Computed values

r2SCAN+rVV10 run on Sn4As3Se [C2/m] finished: elastic constant C44 = 25.1 GPa, elastic constant C55 = 31.7 GPa, elastic constant C66 = 36.8 GPa, elastic constant C15 = -0.4 GPa, elastic constant C25 = -9.3 GPa, elastic constant C35 = 12.4 GPa
r²SCAN run on cubic Ga1 Hf1 Ir1 Ru1 [F-43m], T/K = 600 finished: cubic anharmonicity of the forces at classical thermal amplitudes as a percentage of the harmonic term = 15, Γ_4ph as a percentage of Γ_total for heat-carrying phonons = 16, coherence contribution to lattice thermal conductivity in percent = 2
MACE-MPA-0 (machine-learned potential) run on tetragonal Co4 Ta5 W1 [P4/mmm] (remark: without LO-TO splitting) finished: highest optical phonon frequency at Γ = 164 1/cm
GGA-PBEsol run on rhombohedral Au1 Cu5 Sn6 [R-3], (11-20) face, slab thickness = 7.2 Å finished: specific surface energy = 0.94 J m⁻²